DFT results

## Hf4Ti2C3Sb3 [C2/c]
r2SCAN results
Fermi-level density of states: 0.49 per eV per atom

## NbAuAg [Cmme, orthorhombic]
r2SCAN results
remark: without LO-TO splitting
highest Γ-point phonon frequency: 244 1/cm

## Sr2Pt2Sb [Immm, orthorhombic]
r2SCAN+rVV10 results
unscreened free-carrier plasma energy ħω_p: 3.58 eV
lowest principal unscreened plasma frequency: 0.84 eV
lowest plasmon energy: 11.43 eV
solar absorptance α_s (opaque): 50 %
T_lum (film thickness 10 nm): 29 %
width of the hyperbolic frequency range: 1.14 eV

## CrPaOsO6 [P-31c]
r2SCAN+U results
magnetic moment: 0.1 Bohr magnetons per atom

## Co6BP [C2]
r2SCAN results
electric field gradient V_zz at B: 0.44 ×10²¹ V/m²
η_Q(B): 0.31
magnitude of e²qQ/h at the B site: 0.430 MHz
highest NQR transition frequency for B: 0.219 MHz
electric field gradient V_zz at P: -1.96 ×10²¹ V/m²
η_Q(P): 0.82

## Ag9Zn2In [P4/mmm, tetragonal]
r2SCAN results
product of resistivity and electron mean free path along the least favourable axis: 11.4 ×10⁻¹⁶ Ω m²

## MnPd9Pt2 [P4/mmm, tetragonal]
r2SCAN results
heat of formation: -0.1 eV atom⁻¹

## SrGaN [P4/nmm, tetragonal], (1 0 0)-oriented surface, t_film = 3.8 Å
r2SCAN results
surface electron affinity (EA): 1.5 eV

## Ti2CCl2 contact to 1L antimonene
r2SCAN+rVV10 results
unrelaxed interfacial cleavage energy: 0.212 J/m2
interface distance d: 3.64 Å
contact work function: 4.37 eV
vacuum level change (sheet-covered minus bare surface): 0.0776 eV

## C7H9BrClNO4 [P-1, triclinic]
r2SCAN+rVV10 results
magnitude of e²qQ/h at the Br site: 550 MHz
highest NQR transition frequency for Br: 276 MHz
electric field gradient V_zz at Cl: -0.76 ×10²¹ V/m²
η_Q(Cl): 0.49
magnitude of e²qQ/h at the Cl site: 1.49 MHz
highest NQR transition frequency for Cl: 0.776 MHz

## C13H14O4 [P-1, triclinic]
r2SCAN+rVV10 shifted to the HSE06 gap results
refractive index n (λ → ∞): 1.61
optical dielectric constant: 2.60
n at 589 nm: 1.63
double refraction at long wavelengths: 0.128
Δn at 589 nm: 0.139
reciprocal dispersive power: 49

## V6CuNi [Pm-3]
PET-OMat-S (machine-learned potential) results
cell volume per atom: 13 Å³ per atom

## RaSr2Mn2Si4O14 [C2, monoclinic]
r2SCAN+U results
N_v at 300 K: 1.1e+21 cm^-3
energy offset ΔE to the next same-spin valence band: 0.06 eV
energy distance to the opposite-spin VBM: 0.67 eV

## CaGe contact on Si (110)
r2SCAN with HSE06 band edges results
n-type barrier height: 0.739 eV
p-type barrier height: 0.380 eV

## YCuSnSe2S [Cmcm, orthorhombic], electrons as charge carriers
r2SCAN with spin–orbit coupling results
S (900 K, doping 1e+18 cm⁻³): -739 uV/K
S (900 K, doping 1e+19 cm⁻³): -542 uV/K
S (900 K, doping 1e+20 cm⁻³): -346 uV/K
S (900 K, doping 1e+21 cm⁻³): -158 uV/K

## LiSH·H2O [C2/m, monoclinic]
HSE06 results
theoretical VBM–CBM gap: 5.5 eV